DFT results

Crystal; Symmetry; Functional; Result
palladium mercury oxide (PdHgO2); P21/c; PBEsol; "unit-cell volume 115.8 Å³; number of atoms in the cell 8"
KTlH2F4; I422; vdW-DF2; "unit-cell volume 245.3 Å³; number of formula units Z 2; volume per atom 15.33 Å³"